DFT results

compound & symmetry & case & theory & remark & result \\
\hline
ZnHfN$_2$ & I$\bar{4}$2d & (001)-plane biaxial strain: +2.4% & GGA-PBEsol & - & atomic volume 13 Å3/atom \\
Mg$_4$GeSe$_5$ & I4/m & (001)-plane biaxial strain: +1.5% & r²SCAN & - & lowest optical phonon frequency at Γ (imaginary shown as negative) -54.15 cm⁻¹ \\
NOClF$_4$ & I4cm & under an applied pressure of 4.5 GPa & PBEsol+D3(BJ) & without LO-TO splitting & highest optical phonon frequency at Γ 2113 cm⁻¹ \\
Zr5Co4Zn & P4/mmm & - & r²SCAN & - & mean Bader atomic volume of zirconium 14.9 Å³; mean Bader atomic volume of cobalt 18.8 Å³; mean Bader atomic volume of zinc 19.5 Å³ \\
AgZnInS3 & Cm & - & PET-OMAD-S (machine-learned potential) & without LO-TO splitting & highest optical phonon frequency at Γ 341 cm⁻¹ \\
LiMn$_5$Br$_{12}$ & C2/m & - & r2SCAN+U+rVV10 & - & formation energy from the elements -1.2 eV atom⁻¹ \\
Ge$_3$TeSe$_2$ & P2$_1$/m & conduction-band electrons & HSE06 + spin-orbit coupling & - & peak relaxation-time-normalized power factor at room temperature with S at least 100 μV K⁻¹ in absolute value 5.6 ×10¹⁰ W/(m K² s) \\
SrYAuSTe$_2$ & Cmcm & with the lattice vectors of SrLaAuSTe$_2$ & GGA-PBEsol & doubtful & average electronic part of the relative permittivity 10.08; long-wavelength index of refraction (isotropic average) 3.175 \\
YGaO$_3$ & Pm$\bar{3}$m & - & GGA-PBEsol & - & average electron effective mass 0.48 m₀ \\
La3Ga5TaO14 & P321 & - & r²SCAN & - & EFG tensor eigenvalue V$_{zz}$ for La -8.18 ×10²¹ V/m²; η$_Q$(La) 0.39; size of the La NMR quadrupolar coupling C$_Q$ 40.7 MHz; highest zero-field quadrupole resonance frequency of the La nuclei 8.60 MHz; EFG tensor eigenvalue V$_{zz}$ for Ta -35.5 ×10²¹ V/m²; η$_Q$(Ta) 0.00 \\
ordered IrGa$_{0.5}$Al$_{1.5}$ & Pmc2$_1$ & - & r²SCAN & - & shortest Ir–Al bond length 2.50 Å; shortest Ir–Ga bond length 2.64 Å \\
Ti3NbIr2 & Cmmm & - & r²SCAN & - & 44 component of the elastic stiffness tensor in Voigt notation 94.8 GPa; 55 component of the elastic stiffness tensor in Voigt notation 91.1 GPa; 66 component of the elastic stiffness tensor in Voigt notation 111 GPa \\